Calculated properties

formula	functional	remark	electron barrier height [eV]	hole barrier height [eV]
hexagonal Be (0001) on a tetragonal CuAlSe2 (110) substrate	r2SCAN+rVV10 with HSE06 band edges	this method failed a lab check: a barrier's change between two metals on one substrate	0.87	1.44